At the LDA level, CdS (P6₃mc) shows a conventional cell volume (16 atoms) of 385.3 Å³.

At the r2SCAN level, GdPtAu₄ (R3m) shows a conventional cell volume (hexagonal axes) of 345.1 Å³ and a number of formula units Z of 3.

According to SevenNet-l3i5 (machine-learned potential), Pb₃Zn₄Te₇ (Cm) has a conventional cell volume of 1014 Å³ and a number of atoms in the cell of 28.

According to PBE, V6SiP (Pm-3) has a conventional cell volume (8 atoms) of 101.4 Å³.

According to r2SCAN+rVV10, Bi₂Te₃ (R3̄m) has a conventional cell volume (hexagonal axes, Z = 3) of 524.3 Å³.

At the r2SCAN level, Ta₂Sn (I4/mmm) shows a conventional cell volume of 113.8 Å³, a number of atoms in the cell of 6 and a volume per atom of 18.97 Å³.

At the r2SCAN level, Ti₆GaGe (Fm3̄m) shows a conventional cell volume (32 atoms) of 514.2 Å³.

According to HSE06, Cd₂Zn₂Se₃Te (R3m) has a conventional cell volume (hexagonal axes, 24 atoms) of 660.6 Å³ and a volume per atom of 27.52 Å³.

According to PET-OMat-S (machine-learned potential), Be₂HgZnSeTe₃ (Pmm2) has a conventional cell volume of 208.7 Å³ and a number of formula units Z of 1.

According to r2SCAN, TiV₂C₂ (R3̄m) has a conventional cell volume (hexagonal axes, 15 atoms) of 158.6 Å³.

According to PBEsol, Pt₃Ti₂NiAl₉ (R3) has a conventional cell volume (hexagonal axes, 45 atoms) of 735.4 Å³.

According to PET-OMat-S (machine-learned potential), In₂GaAlAs₄ (P3m1) has a conventional cell volume of 212.8 Å³, a number of atoms in the cell of 8 and a volume per atom of 26.61 Å³.

According to PBE, HfSiO₄ (P4̄m2) has a conventional cell volume (6 atoms) of 62.56 Å³ and a volume per atom of 10.43 Å³.

According to r2SCAN, MnTa₂O₆ (C2/m) has a conventional cell volume (18 atoms) of 227.7 Å³ and a volume per atom of 12.65 Å³.

At the PBEsol level, Al₃P₂As (P3m1) shows a conventional cell volume (6 atoms) of 127.5 Å³.

At the r2SCAN level, Sc4PSe3 (Cmmm) shows a conventional cell volume of 320.6 Å³ and a number of formula units Z of 2.

According to SevenNet-l3i5 (machine-learned potential), Ca₂HfZrO₆ (Fm3̄m) has a conventional cell volume of 565.0 Å³ and a number of formula units Z of 4.

According to r2SCAN+rVV10, BaCuScTe₃ (P2₁/m) has a conventional cell volume of 362.6 Å³ and a number of atoms in the cell of 12.

According to MACE-MPA-0 (machine-learned potential), Au₄InP (F4̄3m) has a conventional cell volume (24 atoms) of 483.4 Å³.

According to HSE12s, cubic double perovskite Sr₂MnWO₆ (Fm3̄m) has a conventional cell volume (Z = 4) of 514.6 Å³.

According to PET-OMat-S (machine-learned potential), Au3In5Sn3Sb (Amm2) has a conventional cell volume of 656.1 Å³ and a number of formula units Z of 2.

At the PET-MAD-S 1.6 (machine-learned potential) level, Li₂BaAsP (I4mm) shows a conventional cell volume of 209.2 Å³ and a number of formula units Z of 2.

At the BLYP level, olivine-type Cd₂GeO₄ (Pnma) shows a conventional cell volume (28 atoms) of 415.5 Å³ and a volume per atom of 14.84 Å³.

At the PBE level, AlGaMgO4 (R3m) shows a conventional cell volume (hexagonal axes, Z = 3) of 223.3 Å³ and a volume per atom of 10.63 Å³.